Formula & Space group & System & Functional & Lowest direct QP gap from one-shot GW starting from r2SCAN [eV] & Lowest direct bandgap relative to the fundamental bandgap (one-shot GW from r2SCAN) [eV] \\
\hline
Ta3SI4Cl3 & P3m1, trigonal & start: r²SCAN & G0W0 from r2SCAN & 1.75 & 0.02 \\
Ga3AlP4 & I-42m & start: r²SCAN & G0W0 from r2SCAN & 2.51 & 0.04 \\
Ga2GeO5 & Pnnm & - & G0W0 from r2SCAN & 5.38 & 0.00 \\
Ti3O3N2 & Cmcm & start: r²SCAN & G0W0 from r2SCAN & 2.89 & 0.12 \\